Formula  Symmetry  Functional  Result
ordered TiGa0.2Al0.8  P4/mmm  r²SCAN  plasma frequency along the a axis 5.2 eV; Drude plasma energy ħω_p in the c direction 4.2 eV
La3InGa2  P4/mmm  r²SCAN  Drude plasma energy 3.3 eV; r.m.s. band velocity at the Fermi level 0.53 ×10⁶ m/s; spin-summed density of states at the Fermi energy 0.42 per eV per atom; electron–phonon coupling constant λ 0.36; electron–phonon transport coupling constant λ_tr 0.43; λ_tr-weighted median phonon energy 6.3 meV
Hf2S  P6_3/mmc  PBEsol + spin-orbit coupling  Drude plasma energy 3.1 eV; r.m.s. band velocity at the Fermi level 0.38 ×10⁶ m/s; spin-summed density of states at the Fermi energy 0.48 per eV per atom; electron–phonon coupling constant λ 0.32; electron–phonon transport coupling constant λ_tr 0.38; λ_tr-weighted median phonon energy 14 meV
TiNbC2  P4/mmm  r²SCAN  plasma frequency along the a axis 6.0 eV; Drude plasma energy ħω_p in the c direction 6.2 eV